First-principles data

crystal & symmetry & functional & result \\
\hline
cubic Cu$_3$NiAl$_4$ & #229 & LDA & unit-cell volume (16 atoms) 193.6 Å³; volume per atom 12.10 Å³ \\
monoclinic Rb$_3$TmS$_3$ & #12 & r²SCAN & cell volume V 1011 Å³; number of atoms in the cell 28; volume per atom 36.10 Å³ \\
YCuS2 & P212121 & r²SCAN & unit cell volume (Z = 4) 342.2 Å³ \\
V2RhGa & I4/mmm & r²SCAN & conventional cell volume 215.0 Å³; number of atoms in the cell 16 \\
monoclinic NiGa$_2$S$_4$ (nickel thiogallate) & #12 & BEEF-vdW & cell volume (Z = 2) 290.3 Å³ \\
tetragonal ScSb$_2$ & #129 & PBEsol & unit cell volume 144.3 Å³; number of formula units Z 2 \\
orthorhombic Cu$_2$InSb & #31 & SevenNet-0 (machine-learned potential) & unit-cell volume (Z = 2) 148.3 Å³; volume per atom 18.54 Å³ \\
tetragonal Na$_2$ZnSnSe$_4$ & #121 & r²SCAN & unit cell volume 388.5 Å³; number of atoms in the cell 16 \\
rhombohedral Ga$_3$AlP$_2$As$_2$ & #160 & PBEsol & unit cell volume (hexagonal axes) 514.0 Å³; number of formula units Z 3 \\
rhombohedral Ta$_2$CS & #166 & PET-OMAD-S (machine-learned potential) & volume of the unit cell (hexagonal axes) 161.3 Å³; number of formula units Z 3; volume per atom 13.44 Å³ \\
cubic gallium monophosphide & - & OFR2 & volume of the unit cell 160.9 Å³; number of atoms in the cell 8; volume per atom 20.11 Å³ \\
tetragonal Ti$_4$TaZn$_5$ & #123 & r²SCAN & unit cell volume (10 atoms) 154.3 Å³; volume per atom 15.43 Å³ \\